r2SCAN gives Zn2NiV [P4/mmm] an energy above the ground-state hull of 23 meV atom⁻¹, an E_coh per atom of 3.24 eV atom⁻¹, a N(E_F) of 0.25 per eV per atom, a bare Sommerfeld coefficient of 2.40 mJ/(mol K²) and a crystal density of 7.79 g/cm3.

r²SCAN, harmonic predicts that ZnCu2SiTe2S2 [Fmm2] has an ω_upper/ω_lower of the lowest phonon gap (r2SCAN, 1 if none) of 1.17, a DFT-r2SCAN zero point energy of 34.0 meV atom⁻¹ and a r2SCAN phonon entropy S_ph(298 K) of 272.8 J/(mol K).

r2SCAN predicts that GaRh3O6 [P2/m] has an energy above the ground-state hull of 87 meV atom⁻¹, an E_coh per atom of 4.73 eV atom⁻¹, a N(E_F) of 0.20 per eV per atom, a bare Sommerfeld coefficient of 4.6 mJ/(mol K²) and a crystal density of 7.30 g/cm3.

PBEsol+DMFT predicts that Rh4Cr [I4/m] (biaxial ε_∥ = -1%, (001) plane) has a γ_el of 33.995 mJ/(mol K²).